- Ca3B2N4 [Pnnm], point defect Li(Ca), site 4g at 0.25 0.24 0: r²SCAN with HSE06 band edges (remark: further charges may be stable) PL FWHM (300 K, electron capture, initial charge 0) 0.51 eV
- defect chalcopyrite Al2ZnSe4, point defect Mg(Al), site 2b at 0 0 0.5: r²SCAN with HSE06 band edges (remark: further charges may be stable) PL FWHM (300 K, electron capture, initial charge 0) 0.42 eV
- α-Si3N4, point defect V(Si), site 6c at 0.08 0.51 0: r²SCAN with HSE06 band edges (remark: further charges may be stable) PL FWHM (300 K, hole capture, initial charge -3) 0.75 eV
- CaSnB2O6 [R-3], point defect Sn(Ca): r²SCAN with HSE06 band edges (remark: further charges may be stable) PL FWHM (300 K, electron capture, initial charge +1) 0.71 eV